crystal, space group, functional, remark, result
beta-tin elemental silicon, -, r²SCAN, -, unit cell volume (4 atoms) 61.04 Å³
Co₂AlGe₂, "P3̄m1, no. 164", PET-OMat-S (machine-learned potential), -, unit cell volume (5 atoms) 68.44 Å³; volume per atom 13.69 Å³
SmAl3(BO3)4, R32, r²SCAN, -, unit cell volume (hexagonal axes) 546.6 Å³; number of atoms in the cell 60; volume per atom 9.110 Å³
WPtSe2Te2, P-3m1, r²SCAN+rVV10, -, unit cell volume (Z = 1) 144.1 Å³; volume per atom 24.01 Å³
rutile vanadium(IV) oxide, "P4₂/mnm, no. 136", GGA-PBE, -, unit cell volume 59.63 Å³; number of formula units Z 2; volume per atom 9.938 Å³
InCuO, Cmme, SevenNet-0 (machine-learned potential), doubtful: it relaxed to a cell whose proportions differ from the given one's by over 8%, unit cell volume (Z = 4) 210.9 Å³
Sr₃Zn₂Bi₄, "C2/m, no. 12", r²SCAN+rVV10, -, unit cell volume 562.1 Å³; number of atoms in the cell 18
Ni₂ScS₄, "C2/m, no. 12", r²SCAN, -, unit cell volume 240.9 Å³; number of formula units Z 2
BaReH9, P63/mmc, r²SCAN, -, unit cell volume 226.4 Å³; number of formula units Z 2; volume per atom 10.29 Å³
RhZnSn, "F4̄3m, no. 216", PET-OMAD-S (machine-learned potential), -, unit cell volume (12 atoms) 221.0 Å³
Sc₂NiZn, "P4/mmm, no. 123", HSE, -, unit cell volume (4 atoms) 68.97 Å³; volume per atom 17.24 Å³
BeMg₃Se₄, "I4̄2m, no. 121", PET-MAD-S 1.6 (machine-learned potential), -, unit cell volume 380.5 Å³; number of atoms in the cell 16